When a freestanding sheet of copper(II) sulfate (CuSO4) [P21/m, no. 11] (3-layer stack) is calculated with rVV10 (remark: not the ground state), the cleavage energy is 0.31 J/m2.